BEEF-vdW gives CaMgAu2Si [I-4m2] a cell volume V of 214.8 Å³ and a number of formula units Z of 2. HSE03 gives MnAlH6 [R-3] (remark: doubtful: it relaxed to a cell whose proportions differ from the given one's by over 8%) a cell volume V (hexagonal axes) of 240.2 Å³ and a number of atoms in the cell of 24. HSE06 hybrid DFT predicts that UAsS [I4/mmm, #139] (remark: doubtful) has a cell volume V of 258.0 Å³ and a number of atoms in the cell of 12. DFT (PBEsol) gives Pd6FeSb [P4/mmm, #123] a cell volume V of 119.5 Å³ and a number of formula units Z of 1. PET-OMat-S (machine-learned potential) predicts that In3AlP4 [Pm-3m, #221] has a cell volume V (8 atoms) of 159.4 Å³. r2SCAN meta-GGA predicts that Tl2CsF7 [I4/mmm, #139] has a cell volume V of 315.2 Å³ and a number of formula units Z of 2. r2SCAN meta-GGA predicts that Sn2Co3Mo3Si2 [Pm, #6] has a cell volume V of 152.1 Å³ and a number of atoms in the cell of 10. r2SCAN meta-GGA predicts that BiSc2S [Pmmn, #59] has a cell volume V of 180.5 Å³ and a number of atoms in the cell of 8. r²SCAN+rVV10 gives WTi2O7 [P2_1/c, #14] a cell volume V of 434.4 Å³ and a number of formula units Z of 4. r2SCAN meta-GGA gives Sn3CuPt12 [P4/mmm, #123] a cell volume V (16 atoms) of 253.4 Å³. PET-OMAD-S (machine-learned potential) gives PbSe [P6_3/mmc, #194] a cell volume V of 115.3 Å³ and a number of atoms in the cell of 4. HSE06 hybrid DFT predicts that wadeite-type SnRb2Si3O9 has a cell volume V of 431.4 Å³, a number of formula units Z of 2 and a volume per atom of 14.38 Å³. PET-OMAD-S+D3(BJ) (machine-learned potential) gives ZnCd2Mg2S5 [P1, #1] a cell volume V of 219.8 Å³ and a number of atoms in the cell of 10. mBEEF gives Pt6TeSe5 [R32] a cell volume V (hexagonal axes) of 681.0 Å³ and a number of atoms in the cell of 36. PET-OMAD-S (machine-learned potential) predicts that B4AsBi3 [I-42m, #121] has a cell volume V of 293.1 Å³, a number of atoms in the cell of 16 and a volume per atom of 18.32 Å³. r²SCAN+D3(BJ) predicts that ReSTe [R3m, #160] has a cell volume V (hexagonal axes, 9 atoms) of 185.4 Å³ and a volume per atom of 20.60 Å³. rev-vdW-DF2 predicts that OsHfSi [P-62m, #189] has a cell volume V (Z = 3) of 140.8 Å³. r²SCAN0 predicts that HfSTe [F-43m, #216] has a cell volume V of 1368 Å³ and a number of formula units Z of 16. r²SCAN+D3(BJ)-ATM predicts that WTaS3Te [P3m1, #156] has a cell volume V (Z = 1) of 123.0 Å³ and a volume per atom of 20.50 Å³. HISS predicts that K2Rb3CsAs2 [P3m1, #156] has a cell volume V (8 atoms) of 333.4 Å³. r2SCAN meta-GGA gives Sr5Si4 [C2/m, #12] a cell volume V of 530.8 Å³, a number of atoms in the cell of 18 and a volume per atom of 29.49 Å³. SevenNet-0 (machine-learned potential) gives Ge6Si5C3 [Cm] (remark: doubtful: it relaxed to a cell whose proportions differ from the given one's by over 8%) a cell volume V (28 atoms) of 465.6 Å³ and a volume per atom of 16.63 Å³. DFT (PBEsol) predicts that CdZnAg4Cu6 [Amm2, #38] has a cell volume V of 337.1 Å³ and a number of formula units Z of 2. HSE06 hybrid DFT gives Ga4P2SbAs [Pm, #6] a cell volume V of 183.3 Å³, a number of formula units Z of 1 and a volume per atom of 22.92 Å³. DFT (PBE) predicts that HgCd3Te4 [P-43m, #215] has a cell volume V of 291.2 Å³ and a number of atoms in the cell of 8. EAM (force field) gives NiCo2Pt [P3m1, #156] a cell volume V of 47.50 Å³, a number of atoms in the cell of 4 and a volume per atom of 11.88 Å³. DFT-LDA gives Sn3Si3N8 [Pm] a cell volume V of 182.3 Å³ and a number of atoms in the cell of 14. r2SCAN meta-GGA gives InSc2YN4 [P2/m, #10] a cell volume V (Z = 1) of 100.7 Å³. r2SCAN meta-GGA gives Al23Ni6Y4 [C2/m, #12] a cell volume V (Z = 2) of 1070 Å³. r2SCAN meta-GGA gives TaMnNi6 [P4/mmm] a cell volume V of 92.83 Å³ and a number of formula units Z of 1. DFT (PBE) gives TiVSi2 [Pmmm, #47] a cell volume V of 55.05 Å³, a number of atoms in the cell of 4 and a volume per atom of 13.76 Å³. DFT (PBEsol) gives Hf2CN [P4/mmm, #123] a cell volume V of 47.05 Å³ and a number of formula units Z of 1.